Simulation summary

Compound; Symmetry; Functional; Surface energy [J/m2]
RuZr₄(121); #87; DFT (r2SCAN); 1.7